Computed values

| formula | space group | functional | result |
|---|---|---|---|
| cubic Ba2CaSeO6 | Fm-3m | HSE06 | cell volume (40 atoms) 549.5 Å³ |
| tetragonal Ti2Au2AlGa | P-4m2 | HSEsol+SOC | unit cell volume 107.6 Å³; number of atoms in the cell 6 |
| CaLaAg3 | Cmcm | r²SCAN | unit cell volume (20 atoms) 513.8 Å³ |
| orthorhombic SrMgSnSe4 | Fdd2 | HSE06+D3 | volume of the conventional unit cell (224 atoms) 6113 Å³ |
| trigonal WSnS2Se2 | P-3m1 | rVV10 | volume of the unit cell (Z = 1) 135.2 Å³ |
| hexagonal Mo2Nb3N5 | P-6m2 | r²SCAN | unit-cell volume 105.5 Å³; number of atoms in the cell 10 |
| orthorhombic La3Pd4Ge4 | Immm | r²SCAN | conventional cell volume (Z = 2) 470.6 Å³ |
| orthorhombic InGaS2 | Pnma | r2SCAN+rVV10 | conventional cell volume 379.4 Å³; number of atoms in the cell 16 |
| Sn3Ge4Si3 | R3m | GFN1-xTB (tight binding) | cell volume (hexagonal axes) 781.4 Å³; number of formula units Z 3 |
| orthorhombic Be7Si2O11 | Pna2_1 | r²SCAN | unit cell volume 1296 Å³; number of atoms in the cell 160 |
| tetragonal ScHfZnIn | P4mm | r²SCAN | unit cell volume (4 atoms) 79.41 Å³; volume per atom 19.85 Å³ |
| orthorhombic K2CdGeSe3S | Cmm2 | PBEsol | volume of the unit cell 837.0 Å³; number of atoms in the cell 32 |
| tetragonal CuZnO2 | I-42d | SevenNet-0 (machine-learned potential) | unit cell volume 193.8 Å³; number of atoms in the cell 16 |
| rhombohedral Al5As3Sb2 | R3m | PET-MAD-S 1.6+D3(BJ) (machine-learned potential) | unit cell volume (hexagonal axes) 752.9 Å³; number of formula units Z 3 |
| tetragonal MnIr8 | I4/mmm | PBEsol | cell volume V 247.6 Å³; number of formula units Z 2 |
| SrCu2Se2 | P-3m1 | GAM | unit cell volume 117.0 Å³; number of formula units Z 1 |